| formula | symmetry | case | functional | remark | result |
|---|---|---|---|---|---|
| orthorhombic SrZn<sub>2</sub>In<sub>5</sub> intermetallic | Immm, no. 71 | - | r2SCAN meta-GGA | - | field gradient Vzz (Sr) -0.84 ×10²¹ V/m²; field gradient's asymmetry (Sr) 0.52; quadrupole coupling size (Sr) 6.20 MHz; highest NQR line (Sr) 1.01 MHz; field gradient Vzz (Zn) 1.73 ×10²¹ V/m²; field gradient's asymmetry (Zn) 0.68 |
| hexagonal HfCo<sub>2</sub>Ga<sub>3</sub> intermetallic | P6/mmm, no. 191 | - | r2SCAN meta-GGA | - | formation energy -0.28 eV per atom |
| trigonal Na<sub>2</sub>PtTeO<sub>6</sub> | P-31c, no. 163 | - | r2SCAN meta-GGA | - | vibrational free energy (50 K) 68 meV/atom; vibrational free energy (100 K) 67 meV/atom; vibrational free energy (200 K) 58 meV/atom; vibrational free energy (298 K) 43 meV/atom; vibrational free energy (600 K) -41 meV/atom; vibrational free energy (1000 K) -207 meV/atom |
| PdRhO<sub>2</sub> delafossite | - | - | r2SCAN meta-GGA | - | percent change of axes for 1 percent of volume (a) 0.46; percent change of axes for 1 percent of volume (c) 0.08 |
| orthorhombic CuHgSeBr | Pmma, no. 51 | H interstitial defect | r²SCAN+rVV10 with HSE06 band edges | - | emission width at 300 K (hole capture at charge -1) 0.26 eV |
| trigonal Ag<sub>2</sub>BaS<sub>2</sub> (0001) with a tetragonal SnO (001) overlayer | - | - | r²SCAN+rVV10 with HSE06 band edges | - | valence offset (film less substrate) 0.41 eV; conduction offset (film less substrate) -1.33 eV |
| L12 LaPd<sub>3</sub> | - | - | r2SCAN meta-GGA | - | rms displacement along one axis at 298 K (La) 0.081 Å; rms displacement along one axis at 298 K (Pd) 0.093 Å |
| monoclinic MnPS<sub>3</sub> (001) with a rhombohedral Pt<sub>3</sub>Te<sub>4</sub> (0001) overlayer | - | - | r²SCAN+rVV10 with HSE06 band edges | this method failed a lab check: a barrier's change between two metals on one substrate | electron barrier 0.94 eV; hole barrier 2.05 eV |
| NiTa2O6 | P321 | at 600 K | r²SCAN+U | - | median free path (heat carriers) 37 nm; median speed (heat carriers) 2.9 km/s; median lifetime (heat carriers) 12 ps |
| orthorhombic Zr<sub>2</sub>Co<sub>2</sub>Ag intermetallic | Immm, no. 71 | +1.5% equibiaxial strain in (001), other strain components zero | DFT (PBEsol) | - | lowest optical phonon at the zone centre (negative if imaginary) 107.0 cm⁻¹ |
| HfSiO4 | I41/amd | B on Si's site next to Ti on Hf's site | HSE06 hybrid DFT | the host may rearrange around B_Si–Ti_Hf(+2) | binding energy (positive if they attract) (B_Si(+1) + Ti_Hf(+1) → B_Si–Ti_Hf(+2)) 0.37 eV |
| monoclinic ZrO2 | P21/c | Hf on Zr's site next to Si on Zr's site | PBE0 | - | binding energy (positive if they attract) (Hf_Zr(0) + Si_Zr(+1) → Hf_Zr–Si_Zr(+1)) -0.05 eV; binding energy (positive if they attract) (Hf_Zr(0) + Si_Zr(0) → Hf_Zr–Si_Zr(0)) 0.00 eV; binding energy (positive if they attract) (Hf_Zr(0) + Si_Zr(-1) → Hf_Zr–Si_Zr(-1)) 0.02 eV |
| monoclinic ordered InSe<sub>1.25</sub>S<sub>0.75</sub> | Cm, no. 8 | Cm ordered phase, 44% dissimilar pairs | HSE06+D3 | - | computed smallest direct gap 1.021 eV |
| monoclinic CaTi<sub>3</sub>O(PO<sub>4</sub>)<sub>3</sub> | P2<sub>1</sub>/m, no. 11 | - | r²SCAN+U | - | bulk over shear modulus 2.43; longitudinal sound speed 6.52 km/s; transverse sound speed 3.36 km/s; mean sound speed 3.76 km/s; Debye temperature 484 K; minimum lattice thermal conductivity 1.4 W/(m K) |
| rhombohedral Nb<sub>7</sub>Mn<sub>6</sub> intermetallic | R-3m, no. 166 | - | r2SCAN meta-GGA | - | net magnetic moment 0.00 μB per atom |
| cubic nickel nitride Ni<sub>8</sub>N | Fm-3m, no. 225 | - | r²SCAN + spin-orbit coupling | - | orbital moments (spins along a, N) 0.002 μB |